[r2SCAN+rVV10] tetragonal BiGaSn₂ [I4̄2d, tetragonal]: volume of the conventional unit cell = 534.1 Å³, number of atoms in the cell = 16, volume per atom = 33.38 Å³
[SevenNet-0 (machine-learned potential)] monoclinic CaCuF₆ [C2/m, monoclinic]: unit cell volume (16 atoms) = 195.4 Å³, volume per atom = 12.21 Å³
[r²SCAN] tetragonal Ca₂PSbSn₂ [P4mm, tetragonal]: unit cell volume = 172.8 Å³, number of formula units Z = 1
[PET-OMAD-S+D3(BJ) (machine-learned potential)] rhombohedral BrCa₂CuO₂ [R3̄m, rhombohedral]: conventional cell volume (hexagonal axes) = 323.1 Å³, number of formula units Z = 3, volume per atom = 17.95 Å³